According to DFT-r2SCAN, RhSn2 (space group I4/mcm) (+2% biaxial strain in the (001) plane, other dimensions held) has an average nearest-neighbor distance of 2.844 Å, a distance from rhodium to the closest atom in its first coordination shell of 2.844 Å and a first-shell Rh bond distance (max.) of 2.864 Å.
At the DFT-PBEsol level, Ag1 Fe1 Pt2 (space group P4/mmm, #123) (at the lattice parameters of FePt₂Zn) shows an average nearest-neighbor distance of 2.601 Å and an average nearest-neighbor distance at the 12-coordinate Ag site of 2.764 Å.
According to DFT-PBEsol, ScF3 (space group Pm-3m) (-3% uniaxial strain along [110], other dimensions held) has an average nearest-neighbor distance of 1.991 Å, a distance from scandium to the closest atom in its first coordination shell of 1.983 Å and a first-shell Sc bond distance (max.) of 2.013 Å.
According to DFT-r2SCAN, the (100) face of Al1 Ca1 Pt1 (space group P4/nmm, #129) (slab thickness = 6.3 Å) has an average nearest-neighbor distance of 2.672 Å, a film thickness t from the outermost nuclear positions of 4.051 Å and a minimum atomic pair distance r_min of 2.429 Å.
According to DFT-r2SCAN, SrCaCo4C4 (space group I422) (on the lattice of SrCaCo4N4) has an average nearest-neighbor distance of 1.995 Å and an average nearest-neighbor distance at the 3-coordinate C site of 1.760 Å.
At the DFT-r2SCAN level, Co1 In1 Ir1 Ti1 (space group F4̄3m, #216) (at the lattice parameters of ScIrCoIn) shows an average nearest-neighbor distance of 2.733 Å and an average nearest-neighbor distance at the 8-coordinate Ti site of 2.733 Å.
At the DFT-HSE06 level, Pb4ZnSe2Te3 (space group R3m) (on the lattice of Pb4CdSe2Te3) shows an average nearest-neighbor distance of 2.982 Å and an average nearest-neighbor distance at the 6-coordinate Zn site of 2.966 Å.
According to DFT-r2SCAN, the (110) face of Cu1 Ti3 Zn2 (space group P4/mmm, #123) (slab thickness = 3.9 Å) has an average nearest-neighbor distance of 2.563 Å, a film thickness t from the outermost nuclear positions of 1.919 Å and a minimum atomic pair distance r_min of 2.482 Å.